Crystal; Symmetry; Functional; Orientation-averaged linear thermal expansion coefficient αL(300 K) [×10⁻⁶ K⁻¹]; Mean Gruneisen parameter ⟨γ⟩ (300 K); Isobaric heat capacity Cp at T = 300 K [J/(mol K)]; Entropy at 298.15 K [J/(mol K)]
rock-salt SrSe; Fm-3m; PET-OMAD-S (machine-learned potential); 18.06; 1.673; 49.86; 82.18